Computed values

AuLiGa2 (Fm-3m) by MACE-MPA-0 (machine-learned potential) -> unit cell volume 264.1 Å³, number of formula units Z 4
InGa3Sb2 (P-3m1) by hybrid DFT (HSE06) -> volume of the unit cell 141.9 Å³, number of formula units Z 1
PtSiSb2 (Pbcn) by r2SCAN+rVV10 -> cell volume V 698.9 Å³, number of atoms in the cell 32
La2Pd2ZnCd (P-3m1) by r2SCAN+rVV10 -> cell volume 277.4 Å³, number of atoms in the cell 12
S<sub>6</sub>Sn<sub>2</sub>Ti (P-31m, trigonal) by optPBE-vdW -> cell volume V 208.8 Å³, number of formula units Z 1, volume per atom 23.20 Å³
AgAu<sub>2</sub>Zn<sub>4</sub> (R-3m, rhombohedral) by DFT (PBEsol) -> unit cell volume (hexagonal axes, 21 atoms) 341.3 Å³, volume per atom 16.25 Å³
CLu<sub>2</sub>Sn (R-3m, rhombohedral) by DFT (PBEsol) -> conventional cell volume (hexagonal axes) 239.4 Å³, number of formula units Z 3
Ge<sub>6</sub>Hf<sub>5</sub>Sc<sub>5</sub> (Amm2, orthorhombic) by DFT (r2SCAN) -> unit cell volume (Z = 2) 614.1 Å³
K<sub>2</sub>LiSi<sub>2</sub>V (P-4m2, tetragonal) by LAK -> cell volume 150.5 Å³, number of atoms in the cell 6
WReS4 (P-3m1) by rev-vdW-DF2 -> unit cell volume (Z = 2) 213.1 Å³
Si<sub>4</sub>Ti<sub>3</sub>V (Pmmm, orthorhombic) by DFT (PBE) -> unit cell volume 114.6 Å³, number of formula units Z 1
H<sub>6</sub>Li<sub>2</sub>PbSr (P4/mmm, tetragonal) by DFT (PBEsol) -> volume of the conventional unit cell (Z = 1) 104.8 Å³
Ni<sub>4</sub>S<sub>4</sub>Zr (I-42m, tetragonal) by AM05 -> volume of the unit cell 292.0 Å³, number of formula units Z 2, volume per atom 16.22 Å³
Zr4OsRu3Fe4Sn4 (P-43m) by PET-OMat-S (machine-learned potential) -> unit cell volume (Z = 1) 258.7 Å³, volume per atom 16.17 Å³
B<sub>2</sub>In<sub>3</sub>Ti<sub>4</sub> (C2/m, monoclinic) by DFT (r2SCAN) -> unit-cell volume (72 atoms) 1186 Å³
BSb (P63mc) by DFT (r2SCAN) -> volume of the unit cell (4 atoms) 72.12 Å³